Computed values

ferroelectric orthorhombic zirconium dioxide, Dy_Zr
functional: r2SCAN with HSE06 band edges
number of unpaired non-4f electrons (q = +1): 0.00
number of unpaired non-4f electrons (q = 0): 1
number of unpaired non-4f electrons (q = -1): 0.00

La2RhGa4Sn2 (space group I4/mmm)
functional: DFT-r2SCAN
Re(ε) at 633 nm: 0.31
ε″(633 nm): 23

LaSeCl (space group Pnma)
functional: evGW0@r2SCAN
calculated lowest direct band-gap energy E_dir: 2.870 eV

CrSeBr (chromium selenide bromide) (space group Pmmn)
functional: r2SCAN+rVV10
bulk modulus K: 31 GPa

BaCa2Mg3 (space group P4/mmm)
functional: DFT-r2SCAN
bulk modulus K: 22 GPa

Tl2PtCl5Br (space group I4mm), (100) surface, 10.4 Å film
functional: DFT-PBEsol
conduction band minimum below the vacuum level: 5.35 eV

BaAg2SbSe4 (space group I222)
functional: r2SCAN+rVV10
ρ × λ (worst axis): 300 ×10⁻¹⁶ Ω m²

Sr2MgSb2 (space group Cmc21)
functional: r2SCAN+rVV10
root mean square displacement (RMSD) of Sb along the crystallographic a axis at 298 K: 0.092 Å
rms displacement of Sb along the b axis at 298 K: 0.106 Å
rms displacement of Sb along c at 298 K: 0.128 Å

amorphous HfO2, interstitial C, mean over sites
functional: DFT-HSE06
remark: this method failed its lab check; a learned potential made the glass
ε(4−/2−) − E_v: 4.08 eV
E_c − ε(4−/2−): 1.54 eV
ε(2−/2+) − E_v: 3.68 eV
E_c − ε(2−/2+): 1.94 eV
ε(4−/2+) − E_v: 3.81 eV
E_c − ε(4−/2+): 1.81 eV

Mn2AmCmO6 (space group Pmn21)
functional: r2SCAN+U
average Bader charge of Mn: 1.79 e
average Bader charge of Am: 2.10 e
⟨q_Bader⟩(Cm): 2.13 e
average Bader charge of O: -1.30 e

LaAu2Ga (space group P63/mmc)
functional: DFT-r2SCAN
nearest-neighbour Au–Ga distance: 2.78 Å
nearest-neighbour La–Au distance: 3.13 Å

Cr2NiRu (space group I4/mmm)
functional: DFT-r2SCAN
bare plasma frequency ω_pl: 4.42 eV
root-mean-square Fermi velocity: 2.97 ×10⁵ m/s
ρλ: 8.12 ×10⁻¹⁶ Ω m²
min. plasma freq.: 3.59 eV
maximum plasma energy ħω_p: 4.79 eV
ρλ along the most favorable axis: 6.83 ×10⁻¹⁶ Ω m²

Ba2SrGa2As4 (space group C2/m), at a temperature of 300 K
functional: r2SCAN+rVV10
phonon frequency at which cumulative κ_lat reaches 50% of the total: 41 cm-1
phonon frequency at which cumulative κ_lat reaches 90% of the total: 96 cm-1

alpha-quartz silicon dioxide (space group P3_221), F_i
functional: DFT-HSE06
ε(0/1+) − E_v: 1.40 eV
E_c − ε(0/1+): 6.41 eV
ε(1−/0) − E_v: 2.04 eV
E_c − ε(1−/0): 5.77 eV

Se4O9 (space group R-3), -3% biaxial strain parallel to (0001), zero out-of-plane strain
functional: r2SCAN+D3(BJ)
⟨d_NN⟩: 1.732 Å
distance from selenium to the closest atom in its first coordination shell: 1.696 Å
d_max from Se to its first coordination shell: 1.863 Å

FrAu (space group Cmcm)
functional: DFT-r2SCAN
solar-weighted absorptance of an optically thick sample: 71 %
visible light transmittance of a 10 nm film: 52 %
width of the hyperbolic region: 0.00 eV
⟨ε_2^inter⟩ (800–2500 nm): 4.6

Al2B3N5 (space group I-4m2)
functional: DFT-PBEsol
lowest zone-centre optic mode frequency (negative when imaginary): 207.7 cm-1

Ba3Ag2Ga2 (space group C2/m)
functional: DFT-r2SCAN
bare plasma frequency ω_pl: 2.75 eV
root-mean-square Fermi velocity: 3.33 ×10⁵ m/s
ρλ: 23.6 ×10⁻¹⁶ Ω m²
min. plasma freq.: 2.08 eV
maximum plasma energy ħω_p: 3.27 eV
ρλ along the most favorable axis: 18.2 ×10⁻¹⁶ Ω m²

Fr2Ag3I2Br3 (space group C2/m)
functional: DFT-PBEsol
remark: without LO-TO splitting
top zone-centre optical mode: 153 cm-1

AlB3P2Sb2 (space group Cmm2)
functional: DFT-PBEsol
atomic volume: 16.7 Å^3/atom

La2YAs3 (space group I4/mmm)
functional: r2SCAN+rVV10
ρ × λ (worst axis): 355 ×10⁻¹⁶ Ω m²

GeSb4S7 (space group P2_1/m), Sb_i
functional: r2SCAN+rVV10 with HSE06 band edges
remark: further charges may be stable
zero-phonon line for hole capture in charge state -1: 1.04 eV
lattice relaxation energy for hole capture by the -1 charge state: 0.26 eV
average phonon energy for hole capture in charge state -1: 25 meV
lower limit of the Huang-Rhys parameter for hole capture at q = -1: 10.5
classical barrier ΔE_b for non-radiative hole capture in the -1 charge state: 0.58 eV
free-to-bound emission peak (radiative hole capture, initial q = -1): 0.78 eV

monoclinic gallium sesquisulfide (space group Cc), Rh_Ga (site 2 of 2), on 1 of 12 sublattice sites
functional: DFT-HSE06
calculated energy gap between occupied and unoccupied states: 1.188 eV
net magnetic moment of the simulation cell (spin only): 2 μB
maximum spin magnetic moment on a single atom: 1.059 μB

MnNi (space group Cmmm)
functional: DFT-PBEsol
remark: doubtful
calculated bandgap: 0.00 eV
experimental value: MnNi (L1_0, P4/mmm): band gap = 0 eV (a metal, no gap)